First-principles data

crystal & symmetry & system & lab value & functional & remark & result \\
\hline
Ag2In2SeS3 & C2 & (11-1) surface & - & r²SCAN+rVV10 & - & surface energy γ 0.54 J/m^2 \\
Ba2F5 & Ibam & (110) surface, terminated by F over Ba & - & r2SCAN & - & E_vac − EF 6.49 eV \\
CaWO4 & I41/a & hole carriers & - & HSE06 + spin-orbit coupling & - & S at carrier concentration 1e+18 cm⁻³ and T = 600 K 808 uV/K; S at carrier concentration 1e+19 cm⁻³ and T = 600 K 610 uV/K; S at carrier concentration 1e+20 cm⁻³ and T = 600 K 413 uV/K; S at carrier concentration 1e+21 cm⁻³ and T = 600 K 222 uV/K \\
ScAgCd & I4mm & - & - & r²SCAN+rVV10 & - & plasma energy along the a direction 3.14 eV; ħω_p,b 3.14 eV; unscreened plasma frequency along c 2.27 eV; ħω_p (largest principal component) 3.14 eV \\
Fr2KBr3 & P-3m1 & - & - & PBEsol & - & maximum phonon frequency at Γ (simulation cell) 119.8 1/cm \\
La4ScGa3O12 & P-1 & - & - & PBEsol & - & bulk modulus K 170 GPa \\
NaCeMgBr6 & P-31c & - & - & r²SCAN+U & - & m*_DOS (electrons) 37 mₑ; effective DOS Nc (T = 300 K) 5.7e+21 cm⁻³; ΔE to next CB (same spin) 0.00 eV; energy distance to the bottom of the conduction band of opposite spin 0.83 eV; density-of-states mass md* for holes 25 mₑ; effective density of states for holes at T = 300 K 3.2e+21 cm⁻³ \\
Tl3LaNp2Se6 & C2/m & - & - & r²SCAN+rVV10 shifted to the HSE06 gap & - & long-wavelength index of refraction 2.71; ε∞ 7.37; refractive index n (λ = 589 nm) 3.10; birefringence in the long-wavelength limit 0.136; birefringence value (Δn) at λ = 589 nm 0.416; photon energy at which the direct absorption coefficient reaches 1 μm⁻¹ 2.36 eV \\
AuInHfO5 & C2/c & - & - & r2SCAN & - & mass density 8.73 g/cm^3; formation energy ΔEcp relative to the most competing phases 60 meV atom⁻¹; E_coh per atom 5.30 eV atom⁻¹ \\
Ba2Pd4SnAs3 & P-4m2 & - & - & r2SCAN & - & ρ × λ (worst axis) 36.6 ×10⁻¹⁶ Ω m² \\
NbWB3 & Cmcm & - & - & r2SCAN & - & ΔEf -0.61 eV atom⁻¹ \\
ThCN & C2/m & - & - & r2SCAN & - & elastic constant C44 16.6 GPa; elastic constant C55 35.2 GPa; elastic constant C66 54.6 GPa; elastic constant C15 -0.3 GPa; elastic constant C25 -24.5 GPa; elastic constant C35 -29.2 GPa \\
C3H5N5 & P21/c & - & - & HSE06 & - & calculated bandgap energy 4.93 eV \\
ZnMnSi4O10 & P4/ncc & - & - & HSE06 & - & calculated minimum direct band gap 4.35 eV \\
2H-WSe2 & P63/mmc & Na on W's site & - & HSE06 & - & ZPL for capture of a valence-band hole (initial charge state -2) 0.97 eV; relaxation energy for hole capture in charge state -2 0.08 eV; emission maximum assuming radiative hole capture by a center of charge -2 0.89 eV; spectral width of the emission at T = 300 K (h⁺ capture, initial q = -2) 0.15 eV \\
Ba3Ca3Bi2SbH3 & R32 & - & - & PBEsol & - & minimum optical phonon frequency ω_min at the Γ point (imaginary modes negative) 39.74 1/cm \\
RaBAsO5 & P3121 & - & - & r2SCAN & - & ΔEf -2.36 eV atom⁻¹ \\
La4B4Br5 & C2/m & (001) surface, terminated by a half-occupied layer of Br over Br and La & - & r²SCAN+rVV10 & - & E_vac − EF 3.65 eV \\
TeO2 & C2/c & at 300 K & - & r²SCAN+rVV10 & - & median mean free path of heat carriers 25 nm; median group velocity of heat-carrying phonons 2.3 km/s; thermal-conductivity-weighted median phonon lifetime 11 ps \\
MgIn2F8 & C2/m & - & - & r2SCAN & - & ε∞ 2.29; ionic permittivity 4.52; optical refractive index 1.51; optical birefringence 0.049; reflectance R (hν < Eg) 0.042; electronic polarizability αe 9.75 Å³ per formula unit \\
CdInGaSe2Te2 & C2 & - & - & HISS & - & calculated bandgap energy 2.07 eV \\
TlCuThTe3 & Cmcm & - & - & r²SCAN+rVV10 & - & mean Bader charge on thallium atoms 0.54 e; mean Bader charge on copper atoms 0.13 e; mean Bader charge on thorium atoms 2.00 e; mean Bader charge on tellurium atoms -0.89 e \\
Bi2CuUS6 & R3 & - & - & r²SCAN+rVV10 shifted to the HSE06 gap & - & long-wavelength index of refraction 3.05; ε∞ 9.31; refractive index n (λ = 589 nm) 3.73; birefringence in the long-wavelength limit 0.199; birefringence value (Δn) at λ = 589 nm 0.366; photon energy at which the direct absorption coefficient reaches 1 μm⁻¹ 2.17 eV \\
Mg3N2 & P63/mmc & - & Mg3N2 (anti-bixbyite, Ia-3): band gap 2.8 eV & LDA & - & calculated minimum direct band gap 1.468 eV \\
Rb4Sc3UTe8 & R-3m & - & - & r²SCAN+rVV10 & - & Sc–Te nearest-neighbor distance 2.98 angstrom; U–Te nearest-neighbor distance 3.13 angstrom; Rb–Te nearest-neighbor distance 3.51 angstrom \\
Ba12FeSi3S20 & Pm & (010) surface, terminated by 2 Ba over S, from the bulk band edges & - & HSE06 & - & surface electron affinity 2.91 eV \\
Ba4Ge3S9Cl2 & P63 & (10-10) surface, terminated by S (out of BaS) over a half-occupied layer of Cl, Ba (out of BaS) and S, from the bulk band edges & - & HSE06 & - & surface ionization energy 7.30 eV \\
C12H24CuN10O8 & P-1 & - & - & r²SCAN+rVV10 & - & magnetic moment at the Cu site 0.70 μ_B \\
HfSi2C3 & Pmm2 & - & - & PET-MAD-S 1.6 (machine-learned potential) & without LO-TO splitting & highest phonon wavenumber at q = 0 (without LO–TO splitting) 853 1/cm \\
HgSnSe & P3m1 & - & - & r²SCAN + spin-orbit coupling & The undoped crystal's own electrons and holes change the coefficient by 10 μV/K or more up to 10²⁰ per cm³ at 300 K, up to 10²¹ at 600 K and up to 10²¹ at 900 K, and the second set's often at heavier doping and lower temperature too. Those values, of which some even have their sign reversed, hang on the overlap, and on giving electrons and holes the same relaxation time. r2SCAN can close a real gap. HSE06 gives these bands no gap & intrinsic Seebeck coefficient at 300 K -14 uV/K; intrinsic Seebeck coefficient at 600 K -25 uV/K; intrinsic Seebeck coefficient at 900 K -33 uV/K \\
α-MgSO4 & - & vacant O site, site 8g at 0.23 0.46 0.25, in the growth that favours it most & - & r²SCAN with HSE06 band edges & further charges may be stable & formation energy with the Fermi level at midgap 1.43 eV \\
Ag2InBr8 & C2/m & - & - & r²SCAN+rVV10 & - & shortest Br–Br bond length 2.36 angstrom; Ag–Br nearest-neighbor distance 2.62 angstrom; In–Br nearest-neighbor distance 2.65 angstrom \\